First-principles data

According to r²SCAN+rVV10, monoclinic TlScF4 (space group C2/c) has a unit cell volume (24 atoms) of 378.2 Å³.
According to PBE+D3(BJ), trigonal Ga3P2Sb (space group P3m1) has a unit cell volume of 139.1 Å³ and a number of formula units Z of 1.
According to DFT (PBE), MgSiO3 (space group R32) has a unit cell volume (hexagonal axes, Z = 6) of 267.7 Å³.
At the r²SCAN+rVV10 level, trigonal MgCd2GeTe2Se2 (space group P3m1) shows a unit cell volume of 924.5 Å³ and a number of atoms in the cell of 32.
According to DFT (r2SCAN), monoclinic K2SrVB5O12 (space group P21) has a unit cell volume (Z = 2) of 548.5 Å³ and a volume per atom of 13.06 Å³.
According to DFT (PBEsol), hexagonal CsVCl3 (remark: doubtful) has a unit cell volume (10 atoms) of 255.0 Å³.
At the PET-OMat-S (machine-learned potential) level, hexagonal BaSrAu10 (space group P6/mmm) shows a unit cell volume of 268.8 Å³ and a number of formula units Z of 1.
At the DFT (r2SCAN) level, rhombohedral BiScO3 (space group R-3) shows a unit cell volume (hexagonal axes, 30 atoms) of 413.1 Å³ and a volume per atom of 13.77 Å³.
At the hybrid DFT (HSE06) level, Y2Se3 (space group R-3c) shows a unit cell volume (hexagonal axes) of 863.7 Å³, a number of atoms in the cell of 30 and a volume per atom of 28.79 Å³.
According to DFT (r2SCAN), orthorhombic SrAg2Au10 (space group Fmmm) has a unit cell volume of 1006 Å³, a number of atoms in the cell of 52 and a volume per atom of 19.34 Å³.
At the vdW-DF level, trigonal GaAlSb2 (space group P3m1) shows a unit cell volume of 127.8 Å³ and a number of formula units Z of 1.
According to hybrid DFT (HSE06), microcline KAlSi3O8 has a unit cell volume of 367.6 Å³, a number of atoms in the cell of 26 and a volume per atom of 14.14 Å³.
According to optB88-vdW, V2TaNbSe8 (space group C2/m) has a unit cell volume of 507.2 Å³ and a number of formula units Z of 2.
According to hybrid DFT (HSE06), orthorhombic Ta3NbMo3Pt (space group Pmmm) has a unit cell volume of 132.1 Å³ and a number of atoms in the cell of 8.
At the HSE06+D3 level, monoclinic CsSbO2 (space group C2/c) shows a unit cell volume (16 atoms) of 360.8 Å³.
According to DFT (PBEsol), cubic Ra2YPO6 (space group Fm-3m) has a unit cell volume of 528.9 Å³ and a number of formula units Z of 4.